formula, symmetry, theory, undoped thermopower S at 300 K with relaxation time inversely proportional to the DOS [μV/K], undoped thermopower S at 600 K with relaxation time inversely proportional to the DOS [μV/K], undoped thermopower S at 900 K with relaxation time inversely proportional to the DOS [μV/K]
ordered HgTe0.75Se0.25, Pmn2_1, HSE06 with spin–orbit coupling, -108, -85, -72